HgSiS (#31) by PBEsol -> lowest optical phonon at the zone centre (negative if imaginary) 35.06 cm⁻¹
Li2Nb2Se3S (#156), +1.5% uniaxial strain parallel to [11-20] by r2SCAN -> lowest optical phonon at the zone centre (negative if imaginary) 47.23 cm⁻¹
TlNbOBr4 (#5), under +5.4% shear between [010] and [100] by rVV10 -> lowest optical phonon at the zone centre (negative if imaginary) 28.31 cm⁻¹
BAlAs2 (#25), +3% equibiaxial strain in (001) by HSE06 -> lowest optical phonon at the zone centre (negative if imaginary) 82.40 cm⁻¹
Ta6NiPt (#200) by r2SCAN -> lowest optical phonon at the zone centre (negative if imaginary) 93.88 cm⁻¹
Ti4WPd3 (P4/mmm) by PBEsol -> lowest optical phonon at the zone centre (negative if imaginary) 63.78 cm⁻¹
FrK2F3 (P-3m1), -1.2% uniaxial strain along [0001] by PBEsol -> lowest optical phonon at the zone centre (negative if imaginary) 51.49 cm⁻¹, mean electronic relative permittivity 2.308, long-wavelength refractive index (mean over directions) 1.519, birefringence (extraordinary less ordinary index) -0.037
Pd6AgAu3In2 (#8) by r2SCAN -> lowest optical phonon at the zone centre (negative if imaginary) 56.06 cm⁻¹
YMoN3 (#40) by PBEsol -> lowest optical phonon at the zone centre (negative if imaginary) 74.50 cm⁻¹
RbNaLi2S2 (#99) by PET-OMat-S (machine-learned potential) -> lowest optical phonon at the zone centre (negative if imaginary) 79.46 cm⁻¹, mean lattice thermal conductivity at 300 K 1.643 W/(m K), lattice thermal conductivity across the c axis at 300 K 2.043 W/(m K), lattice thermal conductivity along the c axis at 300 K 0.842 W/(m K), mean lattice thermal conductivity at 300 K with a single isotope of each element 1.652 W/(m K)
NbCo2Zn (#225) by r2SCAN -> lowest optical phonon at the zone centre (negative if imaginary) 211.0 cm⁻¹
InGa5NPBi4 (Pmm2), on the lattice of InGa5NPSb4 by MACE-MPA-0 (machine-learned potential) -> lowest optical phonon at the zone centre (negative if imaginary) 31.00 cm⁻¹
AgCuTlInS4 (#82) by r2SCAN -> lowest optical phonon at the zone centre (negative if imaginary) 43.47 cm⁻¹
BeZn4S4Te (R3m), -3.6% uniaxial strain along [11-20] by r2SCAN -> lowest optical phonon at the zone centre (negative if imaginary) 36.55 cm⁻¹
CoNi2 (#139), -0.5% equibiaxial strain in (001) by r2SCAN -> lowest optical phonon at the zone centre (negative if imaginary) 183.8 cm⁻¹
Ba2NF (R-3m), at 4 GPa by PBEsol -> lowest optical phonon at the zone centre (negative if imaginary) 46.52 cm⁻¹
PdInO2 (#194) by SevenNet-l3i5 (machine-learned potential) -> lowest optical phonon at the zone centre (negative if imaginary) 41.53 cm⁻¹
V2CSi (Pmn21) by PBEsol -> lowest optical phonon at the zone centre (negative if imaginary) 147.1 cm⁻¹, electron-phonon coupling constant λ 0.339, electrons' mean free path at 300 K 4.685 nm
SbB3P2As2 (#156) by PBEsol -> lowest optical phonon at the zone centre (negative if imaginary) 44.11 cm⁻¹
WPdPt (#63), under biaxial strain of +3.6% in the (100) plane, other dimensions fixed by EAM (force field) -> lowest optical phonon at the zone centre (negative if imaginary) 31.74 cm⁻¹
GaGeSb (#166) by LDA -> lowest optical phonon at the zone centre (negative if imaginary) 42.80 cm⁻¹
ordered Zn0.25Hg0.75Te (#38) by Stillinger-Weber (force field) -> lowest optical phonon at the zone centre (negative if imaginary) 17.30 cm⁻¹
MgLaZn2Cd (#119) by PET-OMat-S (machine-learned potential) -> lowest optical phonon at the zone centre (negative if imaginary) 82.97 cm⁻¹
Rb2TiCl6 (P-3m1) by PBEsol -> lowest optical phonon at the zone centre (negative if imaginary) 48.00 cm⁻¹, mean electronic relative permittivity 3.542, long-wavelength refractive index (mean over directions) 1.882, birefringence (extraordinary less ordinary index) -0.012
δ-Al3Ni2 (P-3m1) by r2SCAN -> lowest optical phonon at the zone centre (negative if imaginary) 208.1 cm⁻¹
ordered Cs2S0.5Te0.5 (#166) by PET-OMat-S (machine-learned potential) -> lowest optical phonon at the zone centre (negative if imaginary) 31.56 cm⁻¹
RuPt2Al4 (#166), -1% uniaxial strain parallel to [0001] by PBEsol -> lowest optical phonon at the zone centre (negative if imaginary) 92.44 cm⁻¹
Cs3KLi2P2 (#6), under +1.12% shear between [001] and [010] by PBEsol -> lowest optical phonon at the zone centre (negative if imaginary) 39.76 cm⁻¹
BaPbTe2 (#160) by PET-MAD-S 1.6 (machine-learned potential) -> lowest optical phonon at the zone centre (negative if imaginary) 42.48 cm⁻¹
PdPtZnTe6 (P312) by MACE-MPA-0 (machine-learned potential) -> lowest optical phonon at the zone centre (negative if imaginary) 34.02 cm⁻¹
Ag2ZnSnS4 (I-42m), +1% biaxial strain in the (110) plane, other dimensions held by r2SCAN -> lowest optical phonon at the zone centre (negative if imaginary) 45.24 cm⁻¹
Ti2Ru3Ga (#123) by PBEsol -> lowest optical phonon at the zone centre (negative if imaginary) 113.4 cm⁻¹